First-principles data

When a neutral Zn vacancy in Zn2TeSe [I-42d] (Zn-rich) is calculated with r2SCAN+rVV10, the unrelaxed formation energy E_f is 3.20 eV.
When a neutral Se vacancy in Y4AsSe3 [Pm-3m] (Se-rich) is calculated with r²SCAN, the unrelaxed formation energy E_f is 4.42 eV.
When a neutral Zn vacancy in chalcopyrite ZnSnP2 [I-42d] (Zn-rich) is calculated with r²SCAN, the unrelaxed formation energy E_f is 3.56 eV and the net magnetic moment change Δμ is 0.0 μB.
We ran r²SCAN on the neutral point defect V_O in orthorhombic perovskite YGaO3 (4c site (0.47, 0.25, 0.61), under O-rich conditions) and found that its unrelaxed formation energy E_f is 6.03 eV and its net magnetic moment change Δμ is 0.0 μB.
We ran r²SCAN on the neutral point defect V_Ga in Ti2GaC MAX phase (under gallium-rich conditions) and found that its unrelaxed formation energy E_f is 2.93 eV and its net magnetic moment change Δμ is 0.0 μB.
When the neutral point defect V_Ga in ordered Ga0.75Al0.25N [Cm] (lattice site 2a (0.25 0 0.58), μ_Ga at the Ga-rich limit) is calculated with r²SCAN, the unrelaxed formation energy E_f is 8.00 eV and the net magnetic moment change Δμ is 3 μB.
When the neutral point defect V_Sb in CuSbAs2 [I-42d] (under antimony-rich conditions) is calculated with r2SCAN+rVV10 (remark: ends as As on Sb's site beside a vacancy of As), the unrelaxed formation energy E_f is 2.41 eV and the net magnetic moment change Δμ is 0.0 μB.
We ran r²SCAN on a neutral Si vacancy in U2Co3Si [P63/mmc] (Si-rich) and found that its unrelaxed formation energy E_f is 4.14 eV and its net magnetic moment change Δμ is 0.0 μB.
We ran r²SCAN on the neutral point defect V_Sn in L21 Ni2ZrSn (under tin-rich conditions) (remark: ends as Ni on Sn's site beside a vacancy of Ni) and found that its unrelaxed formation energy E_f is 3.63 eV and its net magnetic moment change Δμ is 0.0 μB.
When a neutral Sc vacancy in Sc2VIr5B2 [P4/mbm] (Sc-rich) is calculated with r²SCAN, the unrelaxed formation energy E_f is 4.13 eV and the net magnetic moment change Δμ is 0.0 μB.